DFT results

Within AM05, Ba2NiPtRu2Ge4 (space group P-4m2) (1 + 1 superlattice) is found to have a density of states within about 0.4 eV of the Fermi level of 0.416 states/eV per atom. Within HISS, a neutral Zr-on-Y antisite in Y2Zr2N3 (space group P-1, no. 2) (35-atom supercell) is found to have a density of states within about 0.4 eV of the Fermi level of 0.287 states/eV per atom. Within GGA-PBEsol, BaSrNi2Zn2Ge4 (space group C222) is found to have a density of states within about 0.4 eV of the Fermi level of 0.499 states/eV per atom. Within GGA-PBEsol, CoPd2InSb (space group P-6m2, no. 187) is found to have a density of states within about 0.4 eV of the Fermi level of 0.713 states/eV per atom and a spin polarisation near the Fermi level of -5.60 %. The neutral La vacancy in La2PdAgGe2 (space group P-6m2, no. 187) (24-atom supercell) was studied in optB88-vdW, where its density of states within about 0.4 eV of the Fermi level equals 0.758 states/eV per atom. The neutral Al vacancy (site 2 of 3) in IrRh4Al5 (space group P4/mmm, no. 123) (40-atom supercell) was studied in GGA-PBEsol, where its density of states within about 0.4 eV of the Fermi level equals 0.210 states/eV per atom. BaNi4O8 (space group R-3m, no. 166) was studied in r²SCAN, where its density of states within about 0.4 eV of the Fermi level equals 0.390 states/eV per atom, its spin polarisation near the Fermi level equals 13.74 % and its largest spin moment on one atom equals 1.649 μB. CuPTe3 (space group P4_2/mnm, no. 136) ((001) plane strained biaxially by -1.5%) was studied in r²SCAN, where its density of states within about 0.4 eV of the Fermi level equals 0.441 states/eV per atom, its energy relative to the unstrained cell equals 2.827 meV/atom and its mean in-plane stress, positive in tension equals -1.145 GPa. Within HSE, BaSrNb2O6 (space group Fm-3m, no. 225) is found to have a density of states within about 0.4 eV of the Fermi level of 0.209 states/eV per atom, a shear modulus (Hill average) of 96.16 GPa, a Young's modulus (Hill average) of 247.4 GPa, a highest zone-centre vibration of the computed cell of 725.6 cm⁻¹, a Poisson's ratio (Hill average) of 0.286 and a longitudinal speed of sound in a polycrystal of 7.125 km/s. Fe2GaC (space group P-6m2, no. 187) ((10-10) plane strained biaxially by -3%) was studied in r²SCAN, where its density of states within about 0.4 eV of the Fermi level equals 0.475 states/eV per atom, its largest spin moment on one atom equals 1.559 μB, its energy relative to the unstrained cell equals 22.54 meV/atom and its mean in-plane stress, positive in tension equals -11.78 GPa. Within SG4, the neutral Ti vacancy in TiIr4Zn2Ga (space group P4/mmm, no. 123) (32-atom supercell) is found to have a density of states within about 0.4 eV of the Fermi level of 0.402 states/eV per atom. Hf4MoGa (space group P4/mcc, no. 124) was studied in LDA, where its density of states within about 0.4 eV of the Fermi level equals 0.973 states/eV per atom.